Simulation summary

## Br2CoH2 in No. 12
r2SCAN+U+rVV10 results
magnetization M: 0.60 Bohr magnetons per atom

## C2CuNa in No. 123
r2SCAN meta-GGA results
phonon free energy Fph(50 K): 74 meV/atom
phonon free energy Fph(100 K): 70 meV/atom
phonon free energy Fph(200 K): 56 meV/atom
phonon free energy Fph(298 K): 32 meV/atom
phonon free energy Fph(600 K): -75 meV/atom
phonon free energy Fph(1000 K): -271 meV/atom

## α-MoO3 in Pnma, Ag substituting for Mo, 25% Ag
DD-r2SCANH results
calculated widest band gap in the vicinity of the Fermi level: 0.432 eV
calculated gap between the highest occupied and lowest unoccupied levels: 0.432 eV
cell spin magnetic moment: 3 μB
maximum local spin moment: 0.938 μB
experiment: undoped MoO3 (α, Pnma): band gap 3.1 eV

## Ag2AuNi in No. 160
PET-OMat-S (machine-learned potential) results
remark: without LO-TO splitting
maximum zone-center phonon frequency (no LO-TO splitting): 219 cm^-1

## AlB2Ir5Sc2 in No. 127
r2SCAN meta-GGA results
reflectivity at 450 nm: 48 %
reflectivity at 550 nm: 49 %
reflectivity at 633 nm: 49 %
reflectivity at 650 nm: 49 %

## (100) CrKO7V2 surface in No. 13, outermost layer a half-occupied layer of K, subsurface O, from the bulk band edges
HSE06 hybrid DFT results
surface ionization potential (IP): 5.28 eV

## AsISrZn in No. 166
r2SCAN+rVV10 results
Vzz(I): 7.75 ×10²¹ V/m²
quadrupole asymmetry parameter for iodine: 0.00
magnitude of the I quadrupole coupling constant: 129 MHz
highest-frequency I NQR line: 38.7 MHz

## CdHgTe2 in No. 186
Stillinger-Weber (force field) results
Hill-averaged shear modulus GH: 17.09 GPa
Hill Young's modulus EH: 45.20 GPa
elastic tensor component C11: 66.60 GPa
elastic tensor component C12: 31.96 GPa
elastic tensor component C13: 28.82 GPa
elastic tensor component C33: 69.60 GPa

## AuCuK2O4 in No. 38, with the lattice vectors of Rb2CuAuO4
MACE-MPA-0+D3(BJ) (machine-learned potential) results
minimum optical phonon frequency ω_min at the Γ point (imaginary modes negative): 67.20 cm^-1

## ThMgPd2Ge2 in P-3m1
r2SCAN meta-GGA results
wavelength of the dip in reflectivity: 660 nm
reflectivity at the dip wavelength: 40 %

## S2Sn2SrTe in No. 5
revTPSS results
remark: doubtful: it includes the strain energy of another functional's geometry
mixing enthalpy with respect to Immm SrSn2Te3 and Immm SrSn2S3: 35.04 meV/atom

## Mg3Cu8Zn in R3m
r2SCAN meta-GGA results
reflectivity at 450 nm: 63 %
reflectivity at 550 nm: 75 %
reflectivity at 633 nm: 75 %
reflectivity at 650 nm: 76 %

## LuCu4Al8 in I4/mmm
r2SCAN meta-GGA results
ρλ product along the least favorable axis: 17.8 ×10⁻¹⁶ Ω m²

## AlAu7Zn2 in No. 156
r2SCAN meta-GGA results
volume-normalised absorption cross-section of a small spherical particle in water over 400–700 nm: 24 μm²/μm³
volume-normalised absorption cross-section of a small spherical particle in water over 700–1350 nm: 1.1 μm²/μm³

## As3Cu4Yb2 in No. 189
r2SCAN meta-GGA results
mean imaginary dielectric constant ε₂ due to interband transitions at wavelengths of 800 to 2500 nm: 14

## CaCl2N2 in No. 12, biaxially strained by +1.6% in the (001) plane
r2SCAN+D3(BJ) results
cell volume per atom: 26.2 A^3/atom